Simulation summary

crystal; symmetry; case; theory; remark; magnetic moment [μB per atom]
CeScCdH₇; Pm, monoclinic; -; r²SCAN+rVV10; the magnetic order is undecided; 0.13
beta-FeSe; P4/nmm; -; r²SCAN+rVV10; -; 0.00
MoFePt₂; I4/mmm, tetragonal; -; r2SCAN meta-GGA; -; 0.50
SrMoNiP2; I-4m2; (100) surface, 3.9 Å film; HSE06 hybrid DFT; -; 0.40
ScS₂; R3m, rhombohedral; -; rev-vdW-DF2; -; 0.00
PrAsO₄; I4₁/amd, tetragonal; -; r2SCAN meta-GGA; 4f moments left out; 0.00
TaNbO₄; I4₁, tetragonal; -; r2SCAN meta-GGA; -; 0.00
C₄H₁₀Br₂CuN₁₀; P-1, triclinic; at 4 GPa; r²SCAN+rVV10; -; 0.04
MgBe₂Se₃; Cc, monoclinic; -; r2SCAN meta-GGA; -; 0.00
KRuF6; R-3; -; DFT-LDA; -; 0.38
Ba₃Ca₅; R-3m, rhombohedral; -; r2SCAN meta-GGA; -; 0.00
PbBi₂MgO₈; P-1, triclinic; -; r2SCAN meta-GGA; -; 0.00
PaC2; I4/mmm; -; r²SCAN+rVV10; -; 0.00
UAl2Ge; P4/mmm; -; r2SCAN meta-GGA; -; 0.00
Fe₁₁TiO₁₆; Pnnm, orthorhombic; -; r²SCAN+U; -; 0.36
CeB₄; P4/mbm, tetragonal; -; rVV10; -; 0.00